Computed values

crystal  space group  theory  remark  result
orthorhombic tridymite (SiO$_2$)  C222$_1$  r2SCAN  -  cell volume 357.2 Å³; number of formula units Z 8
Ge2BiSbTe5  P3m1  rev-vdW-DF2  -  unit-cell volume 275.9 Å³; number of atoms in the cell 9
La$_2$PtCu$_3$  Fmmm  r2SCAN  -  conventional cell volume 1012 Å³; number of atoms in the cell 48
Ca$_4$SiN$_4$  P2$_1$/c  r2SCAN  -  conventional cell volume 534.6 Å³; number of atoms in the cell 36; volume per atom 14.85 Å³
NbWMo$_2$Si$_8$  P4/mmm  r2SCAN+SOC  -  unit cell volume (12 atoms) 164.0 Å³; volume per atom 13.67 Å³
Fe3Ru4Si  I4/mmm  PBEsol  -  cell volume 199.1 Å³; number of formula units Z 2
NaHSeO$_4$  P2$_1$/c  r2SCAN  -  unit cell volume 361.8 Å³; number of atoms in the cell 28
Cu$_3$Al  C2/m  PBEsol  doubtful: it relaxed to a cell whose proportions differ from the given one's by over 8%  volume of the conventional unit cell 95.90 Å³; number of atoms in the cell 8
Ta$_2$CAl  R$\bar{3}$m  r2SCAN  -  unit-cell volume (hexagonal axes) 175.1 Å³; number of formula units Z 3
VMoF$_6$  R$\bar{3}$  HSE06  -  unit cell volume (hexagonal axes, Z = 3) 337.2 Å³
Gd$_2$ZrO$_5$  Cmcm  rigid-ion Morse (force field)  -  cell volume 521.7 Å³; number of atoms in the cell 32; volume per atom 16.30 Å³
Mn$_4$Co$_4$BP$_3$  Pmn2$_1$  r2SCAN  -  cell volume V (Z = 2) 261.4 Å³
ZnMoN$_2$  P6$_3$mc  PET-OMat-S (machine-learned potential)  -  conventional cell volume (Z = 2) 85.60 Å³
Y$_7$Zr$_8$TaN$_{16}$  P$\bar{1}$  r2SCAN  -  cell volume V (Z = 1) 412.5 Å³
NaLi$_2$F$_3$  P2/m  PBEsol  -  cell volume V 116.5 Å³; number of atoms in the cell 12
ZnAuSb  P63mc  PET-OMat-S (machine-learned potential)  -  unit cell volume 133.9 Å³; number of formula units Z 2
MoTe$_2$  P6$_3$mc  rev-vdW-DF2  -  unit cell volume (6 atoms) 149.5 Å³
La$_2$Sc  Cmcm  HSE06  -  unit-cell volume (Z = 4) 407.6 Å³
Ga$_2$InP$_3$  P3m1  GFN1-xTB (tight binding)  -  unit-cell volume (Z = 1) 140.7 Å³
Pt$_4$PdAu  P4/mmm  PET-MAD-S 1.6 (machine-learned potential)  -  cell volume (6 atoms) 94.09 Å³; volume per atom 15.68 Å³
Y$_3$PbGeSi$_2$  P$\bar{1}$  PET-OMAD-S (machine-learned potential)  -  unit cell volume (14 atoms) 312.5 Å³
InSb  -  SOGGA  -  volume of the unit cell (8 atoms) 274.3 Å³; volume per atom 34.28 Å³
In$_2$AlBSb$_4$  Amm2  PET-OMAD-S (machine-learned potential)  -  cell volume (16 atoms) 454.8 Å³
Co6CuNi5  Immm  PBEsol  -  unit cell volume (24 atoms) 251.2 Å³